* VSnS4 in Pmn21: rVV10 volume 21 Å³/atom